{"compound": "RhCo2Nb3", "space_group": "Cm", "system": "at 12 GPa", "method": "optPBE-vdW", "density of states within about 0.4 eV of the Fermi level [states/eV per atom]": 1.067}
{"compound": "Al5Mo", "space_group": "P6322", "method": "PBEsol+DMFT", "largest lasting moment of a d shell in the paramagnet [μB]": 0.017, "largest instantaneous moment of a d shell [μB]": 1.726, "mass enhancement of the quasiparticles": 1.058}
{"compound": "L-SbOF", "space_group": "Pnma", "system": "substitutional S on the F site, in the growth that favours it most", "method": "r2SCAN+rVV10 with HSE06 band edges", "remark": "further charges may be stable", "formation energy with Fermi level at valence band top (charge +1) [eV]": 0.70, "formation energy with Fermi level at valence band top (charge 0) [eV]": 1.29, "formation energy with Fermi level at valence band top (charge -1) [eV]": 2.56}
{"compound": "Ga2AuIrLa", "space_group": "P4/nmm", "method": "DFT-r2SCAN", "reflectance (450 nm) [%]": 54, "reflectance (550 nm) [%]": 57, "reflectance (633 nm) [%]": 61, "reflectance (650 nm) [%]": 61}
{"compound": "Ba3Au4Al2", "space_group": "C2/m", "method": "DFT-r2SCAN", "permittivity at 633 nm (ε1)": -4.3, "permittivity at 633 nm (ε2)": 11}
{"compound": "Au3Pd12Sb", "space_group": "P4/mmm", "method": "DFT-r2SCAN", "net spin moment (with spin-orbit coupling) [μB per formula unit]": 1.29}
{"compound": "a-Co63Hf14Ni23", "method": "DFT-r2SCAN", "remark": "a learned potential made the glass; some cells are partly ordered", "harmonic heat capacity (100 K) [J/(g K)]": 0.195, "harmonic heat capacity (150 K) [J/(g K)]": 0.253, "harmonic heat capacity (200 K) [J/(g K)]": 0.282, "harmonic heat capacity (250 K) [J/(g K)]": 0.297, "harmonic heat capacity (300 K) [J/(g K)]": 0.306, "harmonic heat capacity (400 K) [J/(g K)]": 0.316}
{"compound": "Cr5MoGe2", "space_group": "P-4m2", "method": "DFT-r2SCAN", "quadrupole coupling size (Ge) [MHz]": 9.88, "highest NQR line (Ge) [MHz]": 1.61}
{"compound": "rutile SnO2", "space_group": "P42/mnm", "system": "Ca on Sn's site", "method": "r2SCAN with HSE06 band edges", "transition level above valence band (-1/-2) [eV]": 1.50, "transition level below conduction band (-1/-2) [eV]": 1.34}
{"compound": "MnSc6Sb2", "space_group": "P-62m", "method": "DFT-r2SCAN", "formation energy [eV/atom]": -0.65}
{"compound": "Sm2LaCs3S6", "space_group": "C2/m", "method": "r2SCAN+rVV10", "electron mass (along b) [m_e]": 0.49, "electron mass (at 3° from a) [m_e]": 0.50, "electron mass (at 3° from the normal to the ab plane) [m_e]": 0.60}
{"compound": "Sn4AuNi", "space_group": "P4/mmm", "method": "DFT-r2SCAN", "bulk modulus [GPa]": 81}
{"compound": "C4H6CdN8S2", "space_group": "P21/c", "method": "r2SCAN+rVV10", "calculated band gap [eV]": 3.48}
{"compound": "C10H13NOS", "space_group": "P-1", "method": "r2SCAN+rVV10", "shear modulus [GPa]": 5.1, "Young's modulus [GPa]": 13.2, "Poisson ratio": 0.30, "density [g/cm³]": 1.34, "hydrostatic bulk modulus [GPa]": 10.5, "universal anisotropy index": 5.0}
{"compound": "Ba2PO3N", "space_group": "Pnma", "system": "at 300 K", "method": "DFT-r2SCAN", "lattice thermal conductivity [W/(m K)]": 1.3, "isotopically pure lattice thermal conductivity [W/(m K)]": 1.3, "lattice thermal conductivity in 100 nm grains [W/(m K)]": 1.1, "lattice thermal diffusivity [mm²/s]": 0.68, "isochoric heat capacity [MJ/(m³ K)]": 1.92, "heat capacity weighted anharmonic linewidth percent of frequency": 4.1}
{"compound": "GdDyO4H2", "space_group": "Pm", "method": "DFT-HSE06", "remark": "4f levels left out", "calculated band gap [eV]": 5.56}